First-principles data

BeP2 [C2/c] by r2SCAN meta-GGA => mean Bader charge (Be) 1.60 e, mean Bader charge (P) -0.80 e
zinc silicate [No. 61] by r2SCAN meta-GGA => mean Bader charge (Zn) 1.37 e, mean Bader charge (Si) 3.31 e, mean Bader charge (O) -1.51 e
Sr5Pd2Ga [No. 140] by r2SCAN meta-GGA => mean Bader charge (Sr) 1.19 e, mean Bader charge (Pd) -1.73 e, mean Bader charge (Ga) -2.48 e
AgSe [No. 63] by r2SCAN+rVV10 => mean Bader charge (Ag) 0.32 e, mean Bader charge (Se) -0.32 e
BaFe8As4 [I4/m] by r2SCAN meta-GGA => mean Bader charge (Ba) 1.31 e, mean Bader charge (Fe) 0.33 e, mean Bader charge (As) -0.99 e
rubidium disulfide [No. 71] by r2SCAN+rVV10 => mean Bader charge (Rb) 0.81 e, mean Bader charge (S) -0.81 e
lead manganite [No. 13] by r2SCAN+U+rVV10 => mean Bader charge (Pb) 1.35 e, mean Bader charge (Mn) 1.96 e, mean Bader charge (O) -1.10 e
Sc4GaO [No. 63] by r2SCAN meta-GGA => mean Bader charge (Sc) 0.98 e, mean Bader charge (Ga) -2.33 e, mean Bader charge (O) -1.59 e
ThPd5Cu2 [No. 139] by r2SCAN meta-GGA => mean Bader charge (Th) 1.81 e, mean Bader charge (Pd) -0.44 e, mean Bader charge (Cu) 0.20 e
KTl2In3Br6 [No. 12] by r2SCAN+rVV10 => mean Bader charge (K) 0.83 e, mean Bader charge (Tl) 0.66 e, mean Bader charge (In) 0.72 e, mean Bader charge (Br) -0.72 e
Y11Mg9Pd4 [Cmmm] by r2SCAN meta-GGA => mean Bader charge (Y) 1.21 e, mean Bader charge (Pd) -2.75 e
C16H12FNO3 [No. 2] by r2SCAN+rVV10 => mean Bader charge (C) 0.23 e, mean Bader charge (H) 0.16 e, mean Bader charge (O) -1.20 e, mean Bader charge (N) -1.37 e, mean Bader charge (F) -0.69 e
MoRh2Pt [No. 40] by r2SCAN meta-GGA => mean Bader charge (Mo) 1.12 e, mean Bader charge (Rh) -0.25 e, mean Bader charge (Pt) -0.61 e
PbPtF6 [No. 166] by r2SCAN meta-GGA => mean Bader charge (Pb) 1.71 e, mean Bader charge (Pt) 2.02 e, mean Bader charge (F) -0.62 e
La6Ge2PSe3 [No. 12] by r2SCAN+rVV10 => mean Bader charge (La) 1.62 e, mean Bader charge (Ge) -1.85 e, mean Bader charge (P) -1.80 e, mean Bader charge (Se) -1.39 e
Fe2CuZn [No. 35] by r2SCAN meta-GGA => mean Bader charge (Fe) 0.09 e, mean Bader charge (Cu) -0.18 e, mean Bader charge (Zn) 0.00 e
orthorhombic cesium lead chloride [No. 62] by r2SCAN+rVV10 => mean Bader charge (Cs) 0.88 e, mean Bader charge (Pb) 1.33 e, mean Bader charge (Cl) -0.74 e
La6OsO12 [No. 148] by r2SCAN meta-GGA => mean Bader charge (La) 2.13 e, mean Bader charge (Os) 2.55 e, mean Bader charge (O) -1.28 e
CaAcAl3O7 [No. 35] by r2SCAN meta-GGA => mean Bader charge (Ca) 1.64 e, mean Bader charge (Al) 2.55 e, mean Bader charge (Ac) 2.34 e, mean Bader charge (O) -1.66 e
Rb2AmBr6 [No. 12] by r2SCAN+rVV10 => mean Bader charge (Rb) 0.88 e, mean Bader charge (Am) 1.93 e, mean Bader charge (Br) -0.61 e
La3AgGa3Ge2 [No. 189] by r2SCAN meta-GGA => mean Bader charge (La) 1.38 e, mean Bader charge (Ag) -0.71 e, mean Bader charge (Ga) -0.30 e, mean Bader charge (Ge) -1.27 e
KV4O10 [Cmcm] by r2SCAN+U => mean Bader charge (K) 0.91 e, mean Bader charge (V) 2.28 e, mean Bader charge (O) -1.00 e
Hg4CdTe5 [No. 156] by r2SCAN+rVV10 => mean Bader charge (Hg) 0.18 e, mean Bader charge (Cd) 0.60 e, mean Bader charge (Te) -0.26 e
Sc2HfIr2 [No. 164] by r2SCAN meta-GGA => mean Bader charge (Sc) 1.55 e, mean Bader charge (Hf) 1.61 e, mean Bader charge (Ir) -2.36 e
K2LiAlP2 [Ibam] by r2SCAN meta-GGA => mean Bader charge (K) 0.75 e, mean Bader charge (Li) 0.87 e, mean Bader charge (Al) 2.12 e, mean Bader charge (P) -2.24 e
Eu2V2O7 [No. 12] by r2SCAN meta-GGA => mean Bader charge (Eu) 1.85 e, mean Bader charge (V) 2.22 e, mean Bader charge (O) -1.16 e
ScPd2Au [No. 123] by r2SCAN meta-GGA => mean Bader charge (Sc) 1.69 e, mean Bader charge (Pd) -0.48 e, mean Bader charge (Au) -0.72 e
Sr3ScAl2O8 [No. 15] by r2SCAN meta-GGA => mean Bader charge (Sr) 1.62 e, mean Bader charge (Sc) 2.11 e, mean Bader charge (Al) 2.54 e, mean Bader charge (O) -1.51 e
Rb4SrF6 [No. 167] by r2SCAN meta-GGA => mean Bader charge (Rb) 0.89 e, mean Bader charge (Sr) 1.66 e, mean Bader charge (F) -0.87 e
Cs2NaEuF6 [No. 225] by r2SCAN meta-GGA => mean Bader charge (Cs) 0.91 e, mean Bader charge (Na) 0.91 e, mean Bader charge (Eu) 2.24 e, mean Bader charge (F) -0.83 e
Ca3ZnGa3 [C2/m] by r2SCAN meta-GGA => mean Bader charge (Ca) 1.35 e, mean Bader charge (Zn) -0.53 e, mean Bader charge (Ga) -1.17 e
La2Rh8As [No. 38] by r2SCAN meta-GGA => mean Bader charge (La) 1.61 e, mean Bader charge (Rh) -0.38 e, mean Bader charge (As) -0.18 e